First-principles data

## FeB-type TiSi (Pnma)
r2SCAN, harmonic results
r2SCAN ratio of the top to the bottom of the first phonon gap (1 if gapless): 1.05
zero-point energy (ZPE) calculated with r2SCAN: 55.3 meV atom⁻¹
phonon entropy at 298 K calculated with r2SCAN: 39.4 J/(mol K)
lab value: standard entropy 49 J/(mol K) (orthorhombic, 298 K)